G0W0 from r²SCAN gives SrIn12O19 in P63/mmc a calculated smallest vertical QP gap minus fundamental QP gap (G₀W₀ without e–h interaction) of 0.07 eV. G0W0 from r²SCAN predicts that β-Li<sub>3</sub>VO<sub>4</sub> has a calculated smallest vertical QP gap minus fundamental QP gap (G₀W₀ without e–h interaction) of 0.06 eV. G0W0 from r²SCAN predicts that RbSbB2O6 in Pmn21 has a calculated smallest vertical QP gap minus fundamental QP gap (G₀W₀ without e–h interaction) of 0.47 eV.